Simulation summary

| compound | space group | system | method | remark | result |
|---|---|---|---|---|---|
| rhombohedral K4ZnAs2 | #166 | point defect Li_{Zn} | r2SCAN+rVV10 with HSE06 band edges | further charges may be stable | ZPL of the conduction-band-to-defect transition (initial charge state 0) 0.42 eV; lattice reorganization energy λ (e⁻ capture, initial q = 0) 0.24 eV; mean phonon energy E_ph for capture of an electron by the 0 charge state 21 meV; S (Huang–Rhys, lower bound) for e⁻ capture at q = 0 11.3; classical electron capture barrier for charge state 0 0.04 eV |
| CaGeO3 garnet | - | point defect Ge_{i} | r2SCAN with HSE06 band edges | further charges may be stable | ZPL of the conduction-band-to-defect transition (initial charge state +3) 2.62 eV; lattice reorganization energy λ (e⁻ capture, initial q = +3) 1.32 eV; mean phonon energy E_ph for capture of an electron by the +3 charge state 48 meV; S (Huang–Rhys, lower bound) for e⁻ capture at q = +3 27.5; classical electron capture barrier for charge state +3 0.32 eV; peak photon energy emitted if electron capture by the +3 charge state is radiative 1.29 eV |
| monoclinic Al7BN8 | #8 | point defect Mg_{i} | HSE06 | - | ZPL position for hole capture by a center of charge +1 2.94 eV; average phonon energy ⟨ħω⟩ for hole trapping at a defect of charge +1 88 meV; emission linewidth at 300 K for hole capture by the +1 charge state 0.78 eV |
| monoclinic Zn2Si2As3P | #5 | point defect Nb_{Si} | r2SCAN with HSE06 band edges | - | ZPL position for hole capture by a center of charge -1 1.25 eV; lattice reorganization energy λ (h⁺ capture, initial q = -1) 0.09 eV; PL band maximum ħω_max for radiative capture of a VBM hole in charge state -1 1.16 eV; emission linewidth at 300 K for hole capture by the -1 charge state 0.16 eV |
| orthorhombic MgB2C2 | #64 | point defect V_{C}, 8f site at (0, 0.08, 0.77) | r2SCAN with HSE06 band edges | further charges may be stable | ZPL of the conduction-band-to-defect transition (initial charge state +2) 0.97 eV; lattice reorganization energy λ (e⁻ capture, initial q = +2) 0.18 eV; mean phonon energy E_ph for capture of an electron by the +2 charge state 76 meV; S (Huang–Rhys, lower bound) for e⁻ capture at q = +2 2.4; classical electron capture barrier for charge state +2 0.85 eV; peak photon energy emitted if electron capture by the +2 charge state is radiative 0.79 eV |
| orthorhombic YAlO3 | #62 | point defect Zr_{Y} | r2SCAN with HSE06 band edges | - | ZPL position for hole capture by a center of charge 0 5.53 eV; lattice reorganization energy λ (h⁺ capture, initial q = 0) 1.11 eV; average phonon energy ⟨ħω⟩ for hole trapping at a defect of charge 0 69 meV; Huang–Rhys factor S (lower bound, hole capture, q = 0) 16.0; classical barrier ΔE_b for non-radiative hole capture in the 0 charge state 4.42 eV; PL band maximum ħω_max for radiative capture of a VBM hole in charge state 0 4.43 eV |
| orthorhombic In4As3P | #25 | point defect As_{In}, Wyck. 1a, frac. coords. 0 0 0 | r2SCAN+rVV10 with HSE06 band edges | further charges may be stable | ZPL position for hole capture by a center of charge +1 0.34 eV; lattice reorganization energy λ (h⁺ capture, initial q = +1) 0.14 eV; average phonon energy ⟨ħω⟩ for hole trapping at a defect of charge +1 22 meV; Huang–Rhys factor S (lower bound, hole capture, q = +1) 6.3; classical barrier ΔE_b for non-radiative hole capture in the +1 charge state 0.07 eV |
| marcasite-type FeSe2 | #58 | point defect As_{Se} | r2SCAN with HSE06 band edges | further charges may be stable | ZPL of the conduction-band-to-defect transition (initial charge state 0) 0.95 eV; lattice reorganization energy λ (e⁻ capture, initial q = 0) 0.23 eV; mean phonon energy E_ph for capture of an electron by the 0 charge state 29 meV; S (Huang–Rhys, lower bound) for e⁻ capture at q = 0 8.1; classical electron capture barrier for charge state 0 0.55 eV; peak photon energy emitted if electron capture by the 0 charge state is radiative 0.72 eV |
| tetragonal GaAlP2 | #115 | point defect P_{Ga} | r2SCAN with HSE06 band edges | - | ZPL of the conduction-band-to-defect transition (initial charge state +2) 1.25 eV; lattice reorganization energy λ (e⁻ capture, initial q = +2) 0.29 eV; mean phonon energy E_ph for capture of an electron by the +2 charge state 37 meV; S (Huang–Rhys, lower bound) for e⁻ capture at q = +2 7.9; classical electron capture barrier for charge state +2 0.79 eV; peak photon energy emitted if electron capture by the +2 charge state is radiative 0.96 eV |
| InAl3N4 | Cm | Al vacancy, site 2a at 0.75 0 0.09 | r2SCAN with HSE06 band edges | further charges may be stable | ZPL of the conduction-band-to-defect transition (initial charge state 0) 2.17 eV; lattice reorganization energy λ (e⁻ capture, initial q = 0) 0.53 eV; mean phonon energy E_ph for capture of an electron by the 0 charge state 60 meV; S (Huang–Rhys, lower bound) for e⁻ capture at q = 0 8.7; classical electron capture barrier for charge state 0 1.29 eV; peak photon energy emitted if electron capture by the 0 charge state is radiative 1.65 eV |
| zinc-blende GeSi | F-43m | Ce on Si's site | r2SCAN with HSE06 band edges | - | ZPL position for hole capture by a center of charge 0 0.61 eV; lattice reorganization energy λ (h⁺ capture, initial q = 0) 0.28 eV; average phonon energy ⟨ħω⟩ for hole trapping at a defect of charge 0 19 meV; Huang–Rhys factor S (lower bound, hole capture, q = 0) 14.8; classical barrier ΔE_b for non-radiative hole capture in the 0 charge state 0.10 eV; PL band maximum ħω_max for radiative capture of a VBM hole in charge state 0 0.34 eV |
| monoclinic Y3ONS2 | #12 | point defect V_{O} | r2SCAN with HSE06 band edges | further charges may be stable | ZPL position for hole capture by a center of charge +1 1.97 eV; lattice reorganization energy λ (h⁺ capture, initial q = +1) 0.72 eV; average phonon energy ⟨ħω⟩ for hole trapping at a defect of charge +1 41 meV; Huang–Rhys factor S (lower bound, hole capture, q = +1) 17.8; classical barrier ΔE_b for non-radiative hole capture in the +1 charge state 0.54 eV; PL band maximum ħω_max for radiative capture of a VBM hole in charge state +1 1.25 eV |